Calculated properties

DFT-r2SCAN gives monoclinic KCeN4H8 (No. 15) a unit cell volume (Z = 4) of 664.7 Å³.
DFT-r2SCAN gives cubic AlCu (No. 221) a cell volume of 25.85 Å³ and a number of formula units Z of 1.